DFT results

formula & symmetry & functional & result \\
\hline
Pd5Sn & R32 & rSCAN & unit cell volume (hexagonal axes) 281.7 Å³; number of atoms in the cell 18 \\
In3GaP4 & Pm & DFT-PBE & unit cell volume 199.7 Å³; number of formula units Z 1 \\
Bi$_{6}$Po$_{2}$Te$_{4}$Se$_{3}$ & C2/m & r²SCAN+D4 & unit cell volume 1010 Å³; number of atoms in the cell 30 \\
LiNbO3-type ZnSnO$_{3}$ & R3c & PBEsol+U & unit cell volume (hexagonal axes) 339.3 Å³; number of atoms in the cell 30; volume per atom 11.31 Å³ \\
Sr2SiPtO6 & I4/m & DFT-HSE06 & unit cell volume (20 atoms) 220.2 Å³; volume per atom 11.01 Å³ \\
Ti2VO5 & Cmcm & DFT-r2SCAN & unit cell volume (Z = 4) 366.4 Å³ \\
BaNiIn & P6$_{3}$/mmc & N12 & unit cell volume (Z = 2) 165.8 Å³ \\
CaO & - & MACE-MPA-0+D3(BJ) (machine-learned potential) & unit cell volume 109.6 Å³; number of atoms in the cell 8; volume per atom 13.70 Å³ \\